Calculated properties

Crystal & Symmetry & Case & Method & Remark & Result \\
\hline
Ba5As4 & Cmce & - & r²SCAN+rVV10 and r²SCAN & - & Fröhlich α (holes) 1.55; polaron binding energy for holes 27 meV; polaron-renormalized hole effective mass 0.90 m0; averaged LO-phonon energy E$_{LO}$ 17 meV \\
Mg$_{4}$CuAg$_{3}$ & P4/mmm & - & r²SCAN & - & Re(ε) at 633 nm -14; imaginary permittivity ε″ at 633 nm 22 \\
Ba$_{2}$CeTaO$_{6}$ & C2/m & - & r²SCAN+U & - & nearest-neighbour bond length d(Ta–O) 2.00 Å; nearest-neighbour bond length d(Ce–O) 2.36 Å; nearest-neighbour bond length d(Ba–O) 2.71 Å \\
Li$_{2}$Cu$_{7}$Ga$_{3}$ & I4/mmm & - & anisotropic Eliashberg theory in PBEsol & - & critical temperature within the anisotropic Migdal–Eliashberg formalism 0.1 K \\
MoAgCl6 & R-3 & +2% uniaxial strain along [1-100] & BEEF-vdW & - & electronic DOS in a window of about ±0.2 eV centered on the Fermi energy 0.624 states/eV per atom; spin polarization around the Fermi energy 99.97 %; maximum local spin moment 0.927 μB \\
YHf$_{3}$Pd$_{12}$ & P4/mmm & - & r²SCAN & - & density of states at the Fermi level with spin-orbit coupling 0.09 per eV per atom \\
Ti$_{2}$Mn$_{2}$IrPtAl$_{2}$ & P-4m2 & - & r²SCAN & - & volume 14.1 Å^3/atom \\
film of α2-Ti$_{3}$Al(10-10) on cubic CaO(100) & - & - & r²SCAN+rVV10 & this method failed a lab check: work of separation & work of separation 1.44 J/m2 \\
LaYGeSe & R3m & - & r²SCAN+rVV10 & - & C11 115 GPa; C12 38.6 GPa; C13 46.6 GPa; C33 108 GPa; C44 55.5 GPa; C14 17.3 GPa \\
CeCrGe$_{3}$ & P6$_{3}$/mmc & - & r²SCAN & - & electric field gradient (EFG) V$_{zz}$ at chromium nuclei -1.00 ×10²¹ V/m²; asymmetry parameter η of the Cr EFG tensor 0.00; magnitude of the Cr quadrupole coupling constant 3.64 MHz; highest Cr NQR frequency 1.82 MHz; electric field gradient (EFG) V$_{zz}$ at germanium nuclei -2.70 ×10²¹ V/m²; asymmetry parameter η of the Ge EFG tensor 0.15 \\
YAu3Zn3 & R-3 & - & r²SCAN & - & nearest-neighbour bond length d(Au–Zn) 2.62 Å; nearest-neighbour bond length d(Y–Au) 2.93 Å \\
Y3Pt & Pnma & - & r²SCAN & - & magnetic moment 0.14 μ_B/atom \\
Sc$_{4}$SnSiS$_{2}$ & I-4m2 & - & HSE06 & - & ΔE$_{f}$ -1.33 eV per atom \\
LaNiAg & Cmcm & - & r²SCAN & - & C11 86.3 GPa; C12 50.2 GPa; C13 53.5 GPa; C22 125 GPa; C23 57.8 GPa; C33 89.5 GPa \\
Pb$_{2}$CdSe$_{2}$Te & P3m1 & - & HSE06 & - & volume 28.8 Å^3/atom \\
LaSi2 & P63mc & - & PBEsol & - & electronic DOS in a window of about ±0.2 eV centered on the Fermi energy 0.555 states/eV per atom; isotropically averaged Drude plasma energy 4.390 eV; bare in-plane plasma frequency ω$_{p}$,ab 4.736 eV; bare c-axis plasma frequency ω$_{p}$,c 3.598 eV; direction-averaged resistivity scaling figure of merit (ρ$_{0λ}$) 14.64 10⁻¹⁶ Ω m²; (ρλ)_ab 12.68 10⁻¹⁶ Ω m² \\
MnAuSe$_{2}$ & Ibam & - & r²SCAN + SOC & - & Mn orbital magnetic moment (spin quantization axis along a) 0.037 μB \\
Sr$_{2}$ZrO$_{4}$ & Pbam & - & HSE06 & - & ion-clamped dielectric constant 3.61; n 1.90; Δn 0.078; sub-gap reflectivity R 0.096; clamped-ion polarisability 11.6 Å³ per formula unit \\
ordered CdTe$_{0.25}$Se$_{0.75}$ & Pmm2 & fluorine on the tellurium site (FTe) & DD-RSH-CAM & further charges may be stable & (+1/-1) charge transition level above the VBM 1.68 eV; (+1/-1) charge transition level below the CBM 0.02 eV \\
MgAu4Sn & F-43m & - & HSE06 & without LO-TO splitting & top zone-centre optical mode 216 cm^-1 \\
YMoB4 & Pbam & electrons & r²SCAN + SOC & The undoped crystal's own electrons and holes change the coefficient by 10 μV/K or more up to 10¹⁸ per cm³ at 300 K, up to 10¹⁹ at 600 K and up to 10²⁰ at 900 K, and the second set's often at heavier doping and lower temperature too. Those values hang on the gap, and on giving electrons and holes the same relaxation time. r2SCAN usually makes a gap too narrow. HSE06 gives these bands a gap of 0.54 eV & 300 K Seebeck coefficient when doped to 1e+18 carriers per cubic centimeter -574 μV/K; 300 K Seebeck coefficient when doped to 1e+19 carriers per cubic centimeter -398 μV/K; 300 K Seebeck coefficient when doped to 1e+20 carriers per cubic centimeter -218 μV/K; 300 K Seebeck coefficient when doped to 1e+21 carriers per cubic centimeter -82 μV/K \\
SrScGa & P4/nmm & - & r²SCAN & - & average Bader charge of Sr 1.25 e; average Bader charge of Sc 1.38 e; average Bader charge of Ga -2.63 e \\
Pd$_{8}$In$_{2}$Sn & Immm & - & r²SCAN & - & lightness (L*) 82; CIE a* -1; colour coordinate b* 3; C*$_{ab}$ 3 \\
Mg7Zn10As2Te14 & Fmm2 & - & r²SCAN & - & magnetic moment 0.00 μ_B/atom \\